Computed values

According to r2SCAN+rVV10, Na3Br2Cl (space group No. 71) has a C11 of 45.8 GPa, a C12 of 10.3 GPa, a C13 of 21.4 GPa, a C22 of 56.0 GPa, a C23 of 10.3 GPa and a C33 of 45.3 GPa.
According to r2SCAN, HgBiO3 (space group No. 146) has a net spin moment of 0.00 μB per atom.
At the r2SCAN level, GaNi2Zr2Sb (space group No. 122) shows a C11 of 256 GPa, a C12 of 77.3 GPa, a C13 of 76.3 GPa, a C33 of 252 GPa, a C44 of 76.4 GPa and a C66 of 77.2 GPa.
At the r2SCAN level, Ca5As3H (space group No. 193) shows an ab-plane effective electron mass of 2.1 m₀ and an electron mass parallel to the c-axis of 0.66 m₀.
According to r2SCAN, Al2Pt8Sb (space group No. 12) (remark: metallic, and in good metals electrons carry most of the heat) has a Pugh's ratio B/G of 4.37, a v_l of 3.81 km/s, a shear wave velocity of 1.60 km/s, an average elastic wave velocity v_m of 1.80 km/s, a Debye characteristic temperature of 214 K and a glass limit of κ_lat of 0.62 W/mK.
According to a dielectric-dependent hybrid + SOC, YGaO3/Ca0.5Pb0.5TiO3, coherently strained to (001)-oriented YGaO3 has a hole barrier from YGaO3 into Ca0.5Pb0.5TiO3 of -1.98 eV, a computed band gap E_g of YGaO3 of 6.49 eV and a computed band gap E_g of Ca0.5Pb0.5TiO3 of 2.07 eV.
According to r2SCAN+rVV10 with HSE06 band edges, the S_Cd defect in Cd3MgS4 (space group No. 215) (in the growth regime where the defect forms most readily) has a defect formation energy at the valence band maximum (q = +3) of 1.38 eV, a defect formation energy at the valence band maximum (q = +2) of 1.06 eV, a defect formation energy at the valence band maximum (q = +1) of 1.30 eV, a defect formation energy at the valence band maximum (q = 0) of 2.23 eV, a defect formation energy at the valence band maximum (q = -1) of 4.04 eV and a defect formation energy at the valence band maximum (q = -2) of 6.27 eV.
At the r2SCAN level, Ga2Sr3N4 (space group No. 52) shows a Sr rms displacement from equilibrium along a, ⟨u_a²⟩^(1/2), at 298 K of 0.087 angstrom, an RMS atomic displacement (Sr, b axis, 298 K) of 0.099 angstrom, a r.m.s. amplitude of thermal vibration of Sr along the c-axis at T = 298 K of 0.093 angstrom, a Ga rms displacement from equilibrium along a, ⟨u_a²⟩^(1/2), at 298 K of 0.073 angstrom, an RMS atomic displacement (Ga, b axis, 298 K) of 0.067 angstrom and a r.m.s. amplitude of thermal vibration of Ga along the c-axis at T = 298 K of 0.079 angstrom.
At the r2SCAN level, the (100) surface of Pd5ZnSe (space group P4/mmm) (ending in Pd2Zn over Pd3Se) shows a work function φ of 4.67 eV.
At the r2SCAN level, Ga2STe2 (space group Imm2) (-0.75% biaxial strain in the (100) plane) shows a mean atomic volume of 28.8 A^3/atom.
According to r2SCAN, WNbSr2N5 (space group No. 36) (temp. 600 K) has a median velocity of phonons carrying heat along the worst-conducting direction of 2.1 km/s and a median lifetime of phonons carrying heat along the worst-conducting direction of 5.6 ps.
At the HSE06 level, the (Bi_Si + Cl_i) complex in Si shows a net spin moment at charge 0 of 0 Bohr magnetons.
According to r2SCAN, Ti4Fe3Pt (space group P4/mmm) has a Ti-3d N(E_F) per eV per Ti atom of 0.50, a Fe-3d N(E_F) per eV per Fe atom of 0.42 and a Pt-5d N(E_F) per eV per Pt atom of 0.23.
According to r2SCAN, Pd2Mg9Sr (space group No. 141) has an imaginary part of the interband dielectric function at 0.5 eV of 126, an imaginary part of the interband dielectric function at 0.75 eV of 62, an imaginary part of the interband dielectric function at 1 eV of 37, an imaginary part of the interband dielectric function at 1.25 eV of 24, an imaginary part of the interband dielectric function at 1.5 eV of 17 and an imaginary part of the interband dielectric function at 2 eV of 9.9.
According to r2SCAN+U, V4HgO10 (space group No. 12) has a C46 of -5.3 GPa.
At the r2SCAN level, PtTiSr (space group No. 129) shows a B_0 of 53 GPa.